Y5Co2Al2 (Pbam) by r2SCAN -> electrons per atom (filled shells, Y 4d) 2.1, band centre from the Fermi level (filled shells, Y 4d) -1.51 eV, electrons per atom (filled shells, Co 3d) 7.9, band centre from the Fermi level (filled shells, Co 3d) -1.73 eV, electrons per atom (filled shells, Al 3p) 2.5, band centre from the Fermi level (filled shells, Al 3p) -1.75 eV
CsSb2F7 (C2/c) by r2SCAN -> electrons per atom (filled shells, F 2p) 5.6, band centre from the valence band top (filled shells, F 2p) -3.08 eV
As4HfNi2Pd2TiZr (Pm) by r2SCAN -> electrons per atom (filled shells, Ni 3d) 8.9, band centre from the Fermi level (filled shells, Ni 3d) -2.24 eV, electrons per atom (filled shells, Pd 4d) 9.2, band centre from the Fermi level (filled shells, Pd 4d) -3.70 eV, electrons per atom (filled shells, As 4s) 1.6, band centre from the Fermi level (filled shells, As 4s) -12.17 eV
CoNi2PdSc4 (R-3m) by r2SCAN -> electrons per atom (filled shells, Sc 3d) 1.9, band centre from the Fermi level (filled shells, Sc 3d) -2.16 eV, electrons per atom (filled shells, Co 3d) 7.9, band centre from the Fermi level (filled shells, Co 3d) -2.09 eV, electrons per atom (filled shells, Ni 3d) 8.8, band centre from the Fermi level (filled shells, Ni 3d) -2.19 eV
Ag2AuGa (P4/mmm) by r2SCAN -> electrons per atom (filled shells, Ag 4d) 9.8, band centre from the Fermi level (filled shells, Ag 4d) -5.06 eV, electrons per atom (filled shells, Au 5d) 9.7, band centre from the Fermi level (filled shells, Au 5d) -4.85 eV, electrons per atom (filled shells, Ga 4s) 1.5, band centre from the Fermi level (filled shells, Ga 4s) -6.44 eV
Ca3RhN3 (P63/m) by r2SCAN -> electrons per atom (filled shells, Rh 4d) 7.5, band centre from the Fermi level (filled shells, Rh 4d) -3.87 eV, electrons per atom (filled shells, N 2p) 4.5, band centre from the Fermi level (filled shells, N 2p) -3.19 eV
PbAm2Si2S8 (Cc) by r2SCAN -> electrons per atom (filled shells, Pb 6s) 1.9, band centre from the valence band top (filled shells, Pb 6s) -6.86 eV, electrons per atom (filled shells, Pb 6p) 1.4, electrons per atom (filled shells, Am 6d) 1.8, electrons per atom (filled shells, Am 5f) 6.3, band centre from the valence band top (filled shells, Am 5f) -0.82 eV
Ba3Pt2Zn (Pnma) by r2SCAN -> electrons per atom (filled shells, Ba 5p) 6.0, band centre from the Fermi level (filled shells, Ba 5p) -14.12 eV, electrons per atom (filled shells, Pt 5d) 9.5, band centre from the Fermi level (filled shells, Pt 5d) -2.83 eV, electrons per atom (filled shells, Zn 3d) 10, band centre from the Fermi level (filled shells, Zn 3d) -7.45 eV
Ac2Al4Au3Ge (P-4m2) by r2SCAN -> electrons per atom (filled shells, Ac 6d) 2.3, band centre from the Fermi level (filled shells, Ac 6d) -2.73 eV, electrons per atom (filled shells, Ac 5f) 0.4, band centre from the Fermi level (filled shells, Ac 5f) -3.27 eV, electrons per atom (filled shells, Au 5d) 9.5, band centre from the Fermi level (filled shells, Au 5d) -5.39 eV
Rb2NpO2Cl4 (C2/m) by r2SCAN+U -> electrons per atom (filled shells, O 2p) 4.3, band centre from the valence band top (filled shells, O 2p) -2.70 eV, electrons per atom (filled shells, Cl 3p) 5.5, band centre from the valence band top (filled shells, Cl 3p) -1.03 eV
CaPdF4 (P21/c) by r2SCAN -> electrons per atom (filled shells, Pd 4d) 8.3, band centre from the valence band top (filled shells, Pd 4d) -1.62 eV, electrons per atom (filled shells, F 2p) 5.7, band centre from the valence band top (filled shells, F 2p) -3.70 eV
CsLuSe2TeZn (Cmcm) by r2SCAN+rVV10 -> electrons per atom (filled shells, Cs 5p) 6.0, band centre from the valence band top (filled shells, Cs 5p) -8.52 eV, electrons per atom (filled shells, Lu 5d) 1.9, electrons per atom (filled shells, Lu 4f) 14, band centre from the valence band top (filled shells, Lu 4f) -4.72 eV, electrons per atom (filled shells, Zn 3d) 10
Ti3Mn2Al3 (Immm) by r2SCAN -> electrons per atom (filled shells, Ti 3d) 3.0, band centre from the Fermi level (filled shells, Ti 3d) -1.52 eV, electrons per atom (filled shells, Mn 3d) 5.8, band centre from the Fermi level (filled shells, Mn 3d) -2.33 eV, electrons per atom (filled shells, Al 3p) 2.5, band centre from the Fermi level (filled shells, Al 3p) -2.93 eV
AgRhAsO6 (P-31c) by r2SCAN -> electrons per atom (filled shells, As 4p) 1.1, band centre from the Fermi level (filled shells, As 4p) -6.19 eV, electrons per atom (filled shells, O 2p) 4.8, band centre from the Fermi level (filled shells, O 2p) -3.67 eV
Ce3NaO8Rb4 (R-3m) by r2SCAN+U -> electrons per atom (filled shells, Rb 4p) 5.9, band centre from the Fermi level (filled shells, Rb 4p) -12.44 eV, electrons per atom (filled shells, Ce 5d) 1.4, band centre from the Fermi level (filled shells, Ce 5d) -4.06 eV, electrons per atom (filled shells, Ce 4f) 0.9, band centre from the Fermi level (filled shells, Ce 4f) -2.00 eV
Cl6Ge2RbTl (C2/c) by r2SCAN+rVV10 -> electrons per atom (filled shells, Rb 4p) 6.0, band centre from the valence band top (filled shells, Rb 4p) -9.04 eV, electrons per atom (filled shells, Tl 6s) 1.9, band centre from the valence band top (filled shells, Tl 6s) -3.42 eV, electrons per atom (filled shells, Tl 6p) 0.7, electrons per atom (filled shells, Ge 4s) 1.8
Sc8Sn (I4/mmm) by r2SCAN -> electrons per atom (filled shells, Sc 3d) 1.9, band centre from the Fermi level (filled shells, Sc 3d) -0.93 eV, electrons per atom (filled shells, Sn 5s) 1.4, band centre from the Fermi level (filled shells, Sn 5s) -7.86 eV, electrons per atom (filled shells, Sn 5p) 3.5, band centre from the Fermi level (filled shells, Sn 5p) -2.58 eV
La12Ni2Ir5 (C2/m) by r2SCAN -> electrons per atom (filled shells, Ir 5d) 8.0, band centre from the Fermi level (filled shells, Ir 5d) -2.67 eV
CrMo2Si (P4_2/mmc) by r2SCAN -> electrons per atom (filled shells, Mo 4d) 5.4, band centre from the Fermi level (filled shells, Mo 4d) -3.06 eV, electrons per atom (filled shells, Cr 3d) 5.1, band centre from the Fermi level (filled shells, Cr 3d) -2.39 eV, electrons per atom (filled shells, Si 3p) 2.9, band centre from the Fermi level (filled shells, Si 3p) -4.30 eV
Mo3S6Se2W (P-6m2) by r2SCAN+rVV10 -> electrons per atom (filled shells, W 5d) 5.0, band centre from the valence band top (filled shells, W 5d) -2.96 eV, electrons per atom (filled shells, Mo 4d) 5.1, band centre from the valence band top (filled shells, Mo 4d) -3.79 eV, electrons per atom (filled shells, Se 4p) 4.2, band centre from the valence band top (filled shells, Se 4p) -3.50 eV
Cs3O21P7Pb2 (P-1) by r2SCAN -> electrons per atom (filled shells, Cs 5p) 6.0, band centre from the valence band top (filled shells, Cs 5p) -6.04 eV, electrons per atom (filled shells, Pb 6s) 1.9, band centre from the valence band top (filled shells, Pb 6s) -4.49 eV, electrons per atom (filled shells, Pb 6p) 0.8, band centre from the valence band top (filled shells, Pb 6p) -3.99 eV
Cu3Ir2La3 (Cmcm) by r2SCAN -> electrons per atom (filled shells, Cu 3d) 9.7, band centre from the Fermi level (filled shells, Cu 3d) -3.07 eV
LaSnZn (P6_3/mmc) by r2SCAN -> electrons per atom (filled shells, Sn 5s) 1.4, band centre from the Fermi level (filled shells, Sn 5s) -7.70 eV, electrons per atom (filled shells, Sn 5p) 3.4, band centre from the Fermi level (filled shells, Sn 5p) -2.24 eV
FeCoB (Fmmm) by r2SCAN -> electrons per atom (filled shells, Fe 3d) 6.7, band centre from the Fermi level (filled shells, Fe 3d) -2.96 eV, electrons per atom (filled shells, Co 3d) 7.8, band centre from the Fermi level (filled shells, Co 3d) -2.83 eV, electrons per atom (filled shells, B 2p) 2.8, band centre from the Fermi level (filled shells, B 2p) -5.32 eV
AlBa2NdO5 (P2_1) by r2SCAN -> electrons per atom (filled shells, Ba 5p) 5.9, band centre from the valence band top (filled shells, Ba 5p) -10.78 eV, electrons per atom (filled shells, Nd 5d) 1.4, band centre from the valence band top (filled shells, Nd 5d) -1.94 eV, electrons per atom (filled shells, Al 3p) 0.8, band centre from the valence band top (filled shells, Al 3p) -2.46 eV
La7Sn3 (C2/m) by r2SCAN -> electrons per atom (filled shells, Sn 5p) 2.8, band centre from the Fermi level (filled shells, Sn 5p) -1.86 eV
MoNd2O12Te3 (Pnma) by r2SCAN+rVV10 -> electrons per atom (filled shells, Nd 5d) 1.2, band centre from the valence band top (filled shells, Nd 5d) -3.13 eV, electrons per atom (filled shells, Mo 4d) 3.4, band centre from the valence band top (filled shells, Mo 4d) -4.32 eV, electrons per atom (filled shells, Te 5s) 1.4, band centre from the valence band top (filled shells, Te 5s) -7.82 eV
C2Hf3ScSn2 (P3m1) by r2SCAN -> electrons per atom (filled shells, Sc 3d) 1.8, band centre from the Fermi level (filled shells, Sc 3d) -2.30 eV, electrons per atom (filled shells, Hf 5d) 3.0, electrons per atom (filled shells, Sn 5s) 1.4, band centre from the Fermi level (filled shells, Sn 5s) -7.65 eV, electrons per atom (filled shells, Sn 5p) 2.8
Lu3Co11B4 (P6/mmm) by r2SCAN -> electrons per atom (filled shells, B 2p) 2.7, band centre from the Fermi level (filled shells, B 2p) -4.21 eV
Ga2PdPt2Sr (P-3m1) by r2SCAN -> electrons per atom (filled shells, Ga 4p) 2.2, band centre from the Fermi level (filled shells, Ga 4p) -3.40 eV
BaSrGaGe (Amm2) by r2SCAN -> electrons per atom (filled shells, Ba 5p) 6.0, band centre from the Fermi level (filled shells, Ba 5p) -13.77 eV, electrons per atom (filled shells, Ga 4s) 1.5, band centre from the Fermi level (filled shells, Ga 4s) -5.69 eV, electrons per atom (filled shells, Ga 4p) 2.8, band centre from the Fermi level (filled shells, Ga 4p) -1.52 eV
Ca2O5Te (C2/c) by r2SCAN -> electrons per atom (filled shells, Te 5s) 0.7, band centre from the valence band top (filled shells, Te 5s) -9.03 eV, electrons per atom (filled shells, Te 5p) 1.2, band centre from the valence band top (filled shells, Te 5p) -4.96 eV, electrons per atom (filled shells, O 2p) 5.2, band centre from the valence band top (filled shells, O 2p) -1.99 eV